According to r2SCAN+rVV10 shifted to the HSE06 gap, Ga2BaPo4 (No. 97) has a n⊥c (λ = 589 nm) of 3.82 and a RI at 589 nm (along c) of 5.00.